First-principles data

HSE06+D3 run on PdS2Br6 (P-1) (remark: doubtful: it relaxed to a cell whose proportions differ from the given one's by over 8%) finished: volume of the unit cell (9 atoms) = 274.9 Å³
GGA-PBEsol run on tetragonal TlInSe2 (I4/mcm) finished: cell volume (16 atoms) = 434.8 Å³
r²SCAN run on rock-salt InN (Fm-3m) finished: unit cell volume (Z = 4) = 100.9 Å³
PET-OMat-S (machine-learned potential) run on Zn8HgBeSe6Te4 (C2) finished: cell volume (Z = 2) = 1034 Å³
SevenNet-0 (machine-learned potential) run on titanium tantalum carbide (TiTaC2) (R3m) finished: conventional cell volume (hexagonal axes, 12 atoms) = 164.9 Å³, volume per atom = 13.74 Å³
r²SCAN run on Be2Si2AsP3 (C2) finished: cell volume V = 275.7 Å³, number of formula units Z = 2
rVV10 run on titanium tantalum nickel silicide (TiTaNi2Si2) (Amm2) finished: unit cell volume = 168.1 Å³, number of formula units Z = 2, volume per atom = 14.01 Å³
r²SCANh run on KHf2N3 (I4/mmm) finished: unit cell volume = 183.0 Å³, number of formula units Z = 2
r²SCAN run on Re3ON (R-3m) finished: conventional cell volume (hexagonal axes, 30 atoms) = 355.8 Å³
PET-MAD-S 1.6+D3(BJ) (machine-learned potential) run on As2S3 (R-3m) finished: conventional cell volume (hexagonal axes) = 304.4 Å³, number of atoms in the cell = 15
SevenNet-l3i5 (machine-learned potential) run on HfZr2CN2 (Imm2) finished: volume of the unit cell (Z = 2) = 148.6 Å³, volume per atom = 12.38 Å³
DFT-LDA run on Sr3Ta2O8 (R-3m) finished: cell volume V (hexagonal axes, Z = 3) = 580.3 Å³
DFT-LDA run on lanthanum yttrium oxide (La2YO3) (P-3m1) finished: unit cell volume = 90.52 Å³, number of atoms in the cell = 6
optB88-vdW run on Sn4Ge4SSe5Te2 (Pm) finished: volume of the conventional unit cell (16 atoms) = 458.0 Å³, volume per atom = 28.63 Å³
PET-OMAD-S+D3(BJ) (machine-learned potential) run on Al2MgSiO6 (P-3m1) finished: unit cell volume = 100.1 Å³, number of formula units Z = 1, volume per atom = 10.01 Å³
r²SCAN run on Ca2FeMoO6 (P21/c) finished: unit cell volume (20 atoms) = 229.0 Å³